Simulation summary

crystal & symmetry & method & width of the hyperbolic region [eV] & mean ε2 over 800–2500 nm (interband only, no Drude term) \\
\hline
BaSrNiZn & No. 160 & r2SCAN+rVV10 & 0.00 & 31 \\
MgPdPt3 & No. 11 & r²SCAN & 0.00 & 51 \\
Ni5CuGe2 & No. 55 & r²SCAN & 0.00 & 48 \\
BaAgAu2Si & No. 123 & r²SCAN & 0.00 & 7.0 \\
ScPd9Ag2 & No. 123 & r²SCAN & 0.00 & 49 \\
CaCo3Ga2 & No. 191 & r²SCAN & 0.00 & 36 \\
Ca5Pt2In & I4/mcm & r²SCAN & 0.00 & 32 \\
MnCu4Ga & No. 65 & r²SCAN & 0.00 & 19 \\
LaY4Te5 & No. 71 & r2SCAN+rVV10 & 0.00 & 3.2 \\
ScPd2Zn & No. 139 & r²SCAN & 0.00 & 26 \\
Ba4Ag3Zn & Pmm2 & r²SCAN & 0.00 & 30 \\
Mg8Ag6In & No. 148 & r²SCAN & 0.00 & 28 \\